r²SCAN+rVV10 predicts that MgTcCl6 [C2/m] has a net magnetic moment of 0.00 μB/formula unit.
PBE gives FeAg₃ [Pm3̄m] (remark: not the ground state) a net magnetic moment of 2.95 μB/formula unit.
r²SCAN+U gives Ba₃MnGe₂O₈ [P3̄m1] a net magnetic moment of 0.00 μB/formula unit.
r²SCAN+rVV10 gives TiGeCl6 [R3] a net magnetic moment of 0.00 μB/formula unit.
r²SCAN gives Ba₄ScCrRu₂O₁₂ [P4/mmm] a net magnetic moment of 3.0 μB/formula unit.
r²SCAN gives Os₃Be₅Si [P6̄2m] a net magnetic moment of 0.00 μB/formula unit.
PBE gives Mn6AlGe [P4/mmm] (remark: not the ground state) a net magnetic moment of 10.29 μB/formula unit.
r²SCAN+rVV10 predicts that Cs₂CuF₄ [P2₁/c] has a net magnetic moment of 0.00 μB/formula unit.
r²SCAN predicts that RbLaZr₇O₁₆ [R3] has a net magnetic moment of 0.00 μB/formula unit.
r²SCAN predicts that RuIn₃ [P4₂/mnm] has a net magnetic moment of 0.00 μB/formula unit.
r²SCAN gives Rb₆Si₂O₇ [P2₁/c] a net magnetic moment of 0.00 μB/formula unit.
PBEsol predicts that Hf₅PbSnB₈ [P3m1] has a net magnetic moment of 0.00 μB/formula unit.
r²SCAN gives CaMg₂Pt [Cmcm] a net magnetic moment of 0.00 μB/formula unit.
PBE+U predicts that MgCr₃O₆ [Cmmm] (remark: another spin order may be lower) has a net magnetic moment of 8.0 μB/formula unit.
r²SCAN+rVV10 predicts that Cr₁₁Si₅ [Pm3̄m] (remark: doubtful; another spin order may be lower) has a net magnetic moment of 10.00 μB/formula unit.
r²SCAN+rVV10 gives Cs2KCl3 [Cmcm] a net magnetic moment of 0.00 μB/formula unit.
PBE predicts that Ruddlesden-Popper Sr2TiO4 [I4/mmm] has a net magnetic moment of 0.00 μB/formula unit.
r²SCAN+rVV10 gives TiVO4 [P21/m] (remark: the magnetic order is undecided) a net magnetic moment of 1.00 μB/formula unit.
LDA predicts that FeCuO₄ [Amm2] (remark: another spin order may be lower) has a net magnetic moment of 0.51 μB/formula unit.
r²SCAN gives cubic perovskite BaMnO₃ a net magnetic moment of 0.00 μB/formula unit.
r²SCAN+rVV10 gives Rh₅As₄P [Pmc2₁] a net magnetic moment of 0.00 μB/formula unit.
r²SCAN gives B2 FeCo [Pm3̄m] a net magnetic moment of 4.83 μB/formula unit.
r²SCAN+rVV10 predicts that NbPtTe₅ [Cmcm] has a net magnetic moment of 0.00 μB/formula unit.
HSE06 gives Fe₅Ni [P1̄] (remark: another spin order may be lower) a net magnetic moment of 15.58 μB/formula unit.